compound  space group  functional  result
silicon dioxide (SiO₂)  Ima2, no. 46  LDA  conventional cell volume (Z = 8) 397.7 Å³
Cu2CdTiSe2Te2  Fmm2  PET-OMat-S (machine-learned potential)  conventional cell volume (32 atoms) 850.0 Å³
Cd₂TiF₆  R3̄, no. 148  r2SCAN+U  conventional cell volume (hexagonal axes, Z = 3) 521.6 Å³; volume per atom 19.32 Å³
NiCoO₂  R3̄m, no. 166  r2SCAN+U  conventional cell volume (hexagonal axes) 112.8 Å³; number of formula units Z 3
BaCaCu2Ga2  P-3m1  PBEsol  conventional cell volume (6 atoms) 133.6 Å³
chlorine (Cl)  C2/m, no. 12  rev-vdW-DF2  conventional cell volume 212.8 Å³; number of atoms in the cell 8; volume per atom 26.60 Å³
FeIr₂  Immm, no. 71  r2SCAN  conventional cell volume 81.36 Å³; number of formula units Z 2; volume per atom 13.56 Å³
Cs₂SnH₆  P3̄m1, no. 164  PBEsol  conventional cell volume (9 atoms) 154.0 Å³
K₂Sn₂CS  P3m1, no. 156  LDA  conventional cell volume 140.0 Å³; number of atoms in the cell 6; volume per atom 23.34 Å³
HfSiC₂  P6₃mc, no. 186  LDA  conventional cell volume 101.7 Å³; number of formula units Z 2; volume per atom 12.71 Å³
TaV₄CN₄  P3m1, no. 156  MACE-MPA-0 (machine-learned potential)  conventional cell volume (Z = 1) 93.76 Å³
RbNaCdS2  I-4m2  HSE06  conventional cell volume (10 atoms) 272.0 Å³; volume per atom 27.20 Å³